compound	space group	theory	distance to the next valence band of its spin [eV]
K3MnO4	I-42m, no. 121	r2SCAN+U	0.06
CsIrNbO6	Imma, no. 74	r2SCAN	0.01
TlCdFeCl5	C2/c, no. 15	r2SCAN+U+rVV10	0.00
MnPtPaO6	C2/c	r2SCAN	0.44
Li4FeSnO6	C2, no. 5	r2SCAN+U	0.87
Mn6O5F7	P1, no. 1	r2SCAN+U	0.46
TlRhF5	C2/c, no. 15	r2SCAN	0.00
Tl5US5	C2/m, no. 12	r2SCAN+rVV10	0.02
Li2BiPuS4	P2/m	r2SCAN	0.00
C8H9F8N4NiP	C2/c, no. 15	r2SCAN+rVV10	0.00
Fr3CoF6	P-1, no. 2	r2SCAN+U	0.00
Fr3CmSb2O6	P-3m1	r2SCAN	0.29